[r2SCAN+rVV10] CsCl-type RbI: total magnetization per formula unit = 0.00 Bohr magnetons